Crystal  Space group  Functional  Remark  Result
Ti3Zn2Ga  P4/mmm  DFT-r2SCAN  the magnetic order is undecided  magnetic moment 0.00 μB/atom
Fm-3m Ag(111) on C2/c CaAl4O7(11-1)  -  r2SCAN+rVV10  -  shortest distance across 2.29 Å